Calculated properties

Crystal	Symmetry	Theory	Remark	Result
ScRh4ZnGa2	P4/mmm	r2SCAN meta-GGA	-	Bader partial charge averaged over Sc sites 1.58 e; Bader partial charge averaged over Rh sites -0.75 e; Bader partial charge averaged over Zn sites 0.47 e; Bader partial charge averaged over Ga sites 0.48 e
PmMo3(BO3)4	R32	HSE06 hybrid DFT	4f moments left out	max abs(m) in Mo atomic spheres 1.76 Bohr magnetons